Calculations on Ti2AlSn (I-4m2) with DFT-r2SCAN yield a worst-axis ρ_0λ of 16.6 ×10⁻¹⁶ Ω m².

Calculations on RhTi6N4 (Cmcm) with DFT-r2SCAN yield a worst-axis ρ_0λ of 20.8 ×10⁻¹⁶ Ω m².

Calculations on Zr2AuAl (I4/mmm) with DFT-r2SCAN yield a worst-axis ρ_0λ of 14.7 ×10⁻¹⁶ Ω m².

Calculations on V2MoB6 (P6/mmm) with DFT-r2SCAN yield a worst-axis ρ_0λ of 10.9 ×10⁻¹⁶ Ω m².

Calculations on NiAl2Si2 (Immm) with DFT-r2SCAN yield a worst-axis ρ_0λ of 19.7 ×10⁻¹⁶ Ω m².

With DFT-r2SCAN, we obtain for Ti2WSi2 (P4/mbm) a worst-axis ρ_0λ of 25.4 ×10⁻¹⁶ Ω m².

Calculations on RuRh6Pt5 (Immm) with DFT-r2SCAN yield a worst-axis ρ_0λ of 5.92 ×10⁻¹⁶ Ω m².

With DFT-r2SCAN, we obtain for Ag2CuTeS4 (I-4) a worst-axis ρ_0λ of 70.8 ×10⁻¹⁶ Ω m².

With DFT-r2SCAN, we obtain for TiNbAl2 (P4/mmm) a worst-axis ρ_0λ of 11.2 ×10⁻¹⁶ Ω m².

With DFT-r2SCAN, we obtain for Co3Ni3Ir (P6_3/m) a worst-axis ρ_0λ of 14.7 ×10⁻¹⁶ Ω m² and a transport spin polarization of 58 %.

With DFT-r2SCAN, we obtain for MnPd6As (P4/mmm) a worst-axis ρ_0λ of 16.0 ×10⁻¹⁶ Ω m² and a transport spin polarization of 0.0 %.

Calculations on Ca3Ru (Pnma) with DFT-r2SCAN yield a worst-axis ρ_0λ of 51.8 ×10⁻¹⁶ Ω m².

With DFT-r2SCAN, we obtain for SmPd2Ge2 (I4/mmm) a worst-axis ρ_0λ of 15.1 ×10⁻¹⁶ Ω m².

With DFT-r2SCAN, we obtain for ordered BaPd2Sb0.5As1.5 (P-4m2) a worst-axis ρ_0λ of 86.6 ×10⁻¹⁶ Ω m².

With DFT-r2SCAN, we obtain for MnRhPtGa (I-4m2) a worst-axis ρ_0λ of 35.9 ×10⁻¹⁶ Ω m².

With DFT-r2SCAN, we obtain for TiV2 (P63/mmc) a worst-axis ρ_0λ of 20.3 ×10⁻¹⁶ Ω m² and a transport spin polarization of -39 %.